Simulation summary

r²SCAN gives NiPtP4 (space group P21/c, monoclinic) a ΔEf of -0.59 eV/atom.